First-principles data

## HgSc5Cr5F30 [P1]
r2SCAN+U results
mass density: 3.46 g/cm3
energy relative to competing phases: 17 meV/atom

## Cd<sub>7</sub>MgO<sub>8</sub> [Cm]
r²SCAN results
mass density: 6.161 g/cm3
mean nearest-neighbour (NN) spacing: 2.126 Å
a-axis lattice constant: 11.29 Å
b lattice parameter: 7.189 Å
c: 8.396 Å
conventional unit cell angle β: 132.0 degrees

## K<sub>2</sub>O<sub>10</sub>UW<sub>2</sub> [Pnma]
r²SCAN results
mass density: 6.08 g/cm3

## Al<sub>2</sub>C<sub>2</sub>TaTi<sub>3</sub> [P3m1]
r²SCAN results
mass density: 6.00 g/cm3
energy relative to competing phases: 2 meV/atom
cohesive energy: 6.32 eV/atom
total DOS at the Fermi energy: 0.34 per eV per atom

## AuSrTe<sub>3</sub>Y [Cmcm]
r2SCAN+rVV10 results
mass density: 6.95 g/cm3
cohesive energy: 4.32 eV/atom

## V3Cr2Al [P4/mmm]
r²SCAN results
mass density: 6.108 g/cm3
mean nearest-neighbour (NN) spacing: 2.505 Å
a-axis lattice constant: 2.969 Å
c: 8.753 Å
average distance from the Cr site to its 14 nearest neighbors: 2.700 Å

## AsNiV [Pnma]
r²SCAN results
mass density: 7.72 g/cm3
energy relative to competing phases: -23 meV/atom
cohesive energy: 4.55 eV/atom
total DOS at the Fermi energy: 0.41 per eV per atom

## CoK<sub>2</sub>O<sub>12</sub>P<sub>4</sub> [Cc]
r2SCAN+U results
mass density: 2.88 g/cm3